Calculated properties

We ran r²SCAN on tetragonal ZnAgCu (P4/nmm, tetragonal) (remark: metallic, and in good metals electrons carry most of the heat) and found that its bulk over shear modulus is 3.49, its longitudinal sound speed is 4.23 km/s, its transverse sound speed is 1.93 km/s, its mean sound speed is 2.17 km/s, its Debye temperature is 268 K and its minimum lattice thermal conductivity is 0.77 W/(m K).

When monoclinic RbSO2F (P21/m, monoclinic) is calculated with r²SCAN, the quadrupole coupling size (S) is 35.8 MHz, the highest NQR line (S) is 19.5 MHz, the field gradient Vzz (O) is 9.65 ×10²¹ V/m², the field gradient's asymmetry (O) is 0.63, the quadrupole coupling size (O) is 5.97 MHz and the highest NQR line (O) is 1.68 MHz.

When Co on Ge's site in β-GeS2 (P21/c) (site 4e at 0.33 0.15 0.72, in the growth that favours it most) is calculated with r2SCAN+rVV10 with HSE06 band edges, the formation energy with Fermi level at valence band top (charge +1) is 1.67 eV, the formation energy with Fermi level at valence band top (charge 0) is 2.15 eV, the formation energy with Fermi level at valence band top (charge -1) is 3.56 eV, the formation energy with Fermi level at valence band top (charge -2) is 6.13 eV and the formation energy with Fermi level at valence band top (charge -3) is 10.11 eV.

We ran r2SCAN with HSE06 band edges on vanadium incorporated on the Be sublattice in antifluorite Be2C and found that its unpaired electrons (charge +3) is 0.00, its unpaired electrons (charge +2) is 1, its unpaired electrons (charge +1) is 2 and its unpaired electrons (charge 0) is 3.

We ran r2SCAN+rVV10 on monoclinic TaFe2Te3 (P21/m, monoclinic) and found that its electrons per atom (filled shells, Te 5p) is 4.3 and its band centre from the Fermi level (filled shells, Te 5p) is -3.46 eV.

When tetragonal PdU2C2 (I4/mmm, tetragonal) is calculated with HISS, the calculated band gap is 0.00 eV.

We ran r²SCAN on Sc3GeSe2 (Immm) and found that its percent change of axes for 1 percent of volume (a) is 0.33, its percent change of axes for 1 percent of volume (b) is 0.31 and its percent change of axes for 1 percent of volume (c) is 0.36.

We ran r²SCAN on cubic TlLiNaSb (F-43m, cubic) and found that its mean Bader charge (Na) is 0.80 e, its mean Bader charge (Li) is 0.88 e, its mean Bader charge (Tl) is -0.14 e and its mean Bader charge (Sb) is -1.55 e.

When orthorhombic AlW5V6 (Cmmm, orthorhombic) is calculated with r²SCAN, the unscreened plasma energy of free electrons is 3.80 eV, the least unscreened plasma energy over polarisations is 3.16 eV, the lowest plasmon is 23.26 eV, the plasmonic quality −ε1/ε2 at 633 nm is 0.08, the sunlight absorbed by an opaque piece is 36 % and the daylight through a 10 nm film is 19 %.

We ran r²SCAN on trigonal GdMnHf16C9N36 (P3, trigonal) (remark: the magnetic order is undecided) and found that its magnetic moment is 0.08 μB per atom.

When cubic AuCoRu6 (Pm-3, cubic) is calculated with LDA (remark: doubtful: it includes the strain energy of another functional's geometry), the formation energy is 0.60 eV per atom.

We ran MACE-MPA-0 (machine-learned potential) on orthorhombic Zn3MgSeTe3 (Amm2, orthorhombic) and found that its formation energy is -0.60 eV per atom.